Simulation summary

SevenNet-l3i5+D3(BJ) (machine-learned potential) predicts that InGa3O6 in R3 has a unit cell volume (hexagonal axes) of 318.7 Å³ and a number of atoms in the cell of 30.